Within r²SCAN, Al3PtNb2 (P3m1) is found to have a volume of the conventional unit cell of 98.72 Å³, a number of formula units Z of 1 and a volume per atom of 16.45 Å³.

graphitic ZnO was studied in LDA, where its volume of the conventional unit cell (4 atoms) equals 43.85 Å³ and its volume per atom equals 10.96 Å³.

Nb4N4S3O (P1) was studied in r²SCAN, where its volume of the conventional unit cell equals 164.8 Å³ and its number of formula units Z equals 1.

ZnCd2Te3 (I-4m2) was studied in PW91, where its volume of the conventional unit cell equals 410.4 Å³ and its number of atoms in the cell equals 12.

Bi2MnTe4 (R-3m) was studied in MACE-MPA-0+D3(BJ) (machine-learned potential), where its volume of the conventional unit cell (hexagonal axes, Z = 3) equals 640.9 Å³.

Within GGA-PBEsol, ThCr2Si2-type BaCo2As2 (I4/mmm) is found to have a volume of the conventional unit cell of 189.7 Å³ and a number of atoms in the cell of 10.

Ge-I was studied in GGA-PBE, where its volume of the conventional unit cell equals 193.4 Å³ and its number of atoms in the cell equals 8.

Sr6La2Bi3Sb3 (C2) was studied in r²SCAN, where its volume of the conventional unit cell (28 atoms) equals 1007 Å³.

Within r2SCAN+rVV10, NbWTa2Te8 (Pmm2) is found to have a volume of the conventional unit cell (12 atoms) of 325.1 Å³.

W2InLiO8 (C2/c) was studied in r²SCAN, where its volume of the conventional unit cell equals 553.4 Å³ and its number of atoms in the cell equals 48.

Th3CrLu2O12 (Cmmm) was studied in r²SCAN, where its volume of the conventional unit cell equals 988.6 Å³ and its number of atoms in the cell equals 72.

Within rigid-ion Morse (force field), alpha-cristobalite SiO2 is found to have a volume of the conventional unit cell of 159.4 Å³, a number of formula units Z of 4 and a volume per atom of 13.28 Å³.

Within r²SCAN, Hf4CaSe8 (R-3m) is found to have a volume of the conventional unit cell (hexagonal axes) of 1016 Å³ and a number of formula units Z of 3.

Au2BaSb2 (P21/m) was studied in TM, where its volume of the conventional unit cell equals 257.7 Å³ and its number of atoms in the cell equals 10.

ZnBaF4 (Cmc21) was studied in r²SCAN, where its volume of the conventional unit cell (24 atoms) equals 355.7 Å³.

MgZn2SeTe2 (Imm2) was studied in r²SCAN, where its volume of the conventional unit cell equals 336.0 Å³ and its number of formula units Z equals 2.

ScAlCO (P63mc) was studied in r2SCAN+rVV10, where its volume of the conventional unit cell (8 atoms) equals 92.24 Å³.

LiGeP (P63mc) was studied in rev-vdW-DF2, where its volume of the conventional unit cell (Z = 2) equals 112.1 Å³ and its volume per atom equals 18.68 Å³.

AlScCu2O4 (P-3m1) was studied in GGA-PBE, where its volume of the conventional unit cell equals 93.55 Å³ and its number of atoms in the cell equals 8.

Co6SiBi4 (P63/mmc) was studied in GGA-PBE, where its volume of the conventional unit cell (Z = 2) equals 385.0 Å³ and its volume per atom equals 17.50 Å³.

Within GGA-PBE, C15 LaPt2 (Fd-3m) is found to have a volume of the conventional unit cell (24 atoms) of 487.0 Å³.

Within r²SCAN, Hg2Mg3Se5 (I-4m2) is found to have a volume of the conventional unit cell of 551.2 Å³ and a number of formula units Z of 2.

Within LDA, CdSnS2 (P4/mmm) is found to have a volume of the conventional unit cell (Z = 1) of 84.19 Å³.

B6Sb (R-3m) was studied in r²SCAN, where its volume of the conventional unit cell (hexagonal axes) equals 433.9 Å³ and its number of formula units Z equals 6.

Within GGA-PBEsol, Sn4Cu2Ni (R-3m) is found to have a volume of the conventional unit cell (hexagonal axes) of 401.3 Å³ and a number of formula units Z of 3.

Within r²SCAN, PdMnN2 (I-42d) is found to have a volume of the conventional unit cell of 177.5 Å³, a number of atoms in the cell of 16 and a volume per atom of 11.09 Å³.

BiLa2 (I4/mmm) was studied in GGA-PBEsol, where its volume of the conventional unit cell (12 atoms) equals 392.4 Å³ and its volume per atom equals 32.70 Å³.

NpCs4S4 (I-42m) was studied in r2SCAN+rVV10, where its volume of the conventional unit cell (18 atoms) equals 709.2 Å³ and its volume per atom equals 39.40 Å³.

Within r²SCAN, Hf5Zr2N7 (C2/m) is found to have a volume of the conventional unit cell (28 atoms) of 326.4 Å³.

KBaCu (P-3m1) was studied in r²SCAN, where its volume of the conventional unit cell equals 288.1 Å³ and its number of atoms in the cell equals 6.

Mo2MgO7 (R-3m) was studied in r2SCAN+U, where its volume of the conventional unit cell (hexagonal axes) equals 626.4 Å³ and its number of atoms in the cell equals 30.

Zn4Ir (C2/c) was studied in r²SCAN, where its volume of the conventional unit cell equals 275.2 Å³, its number of atoms in the cell equals 20 and its volume per atom equals 13.76 Å³.